Calculations on (C4H4N2)(C2N2S)2 [P-1] (element: N) with r2SCAN+D4 yield a principal component of the electric field gradient at the nitrogen nucleus of -9.27 10²¹ V/m², a η_Q(N) of 0.48, a ¹⁴N nuclear quadrupole coupling constant of 4.584 MHz and a highest ¹⁴N NQR frequency of 3.986 MHz.

With r2SCAN+D4, we obtain for γ-glycine (Gly) a principal component of the electric field gradient at the nitrogen nucleus of 2.65 10²¹ V/m², a η_Q(N) of 0.35 and a highest ¹⁴N NQR frequency of 1.099 MHz.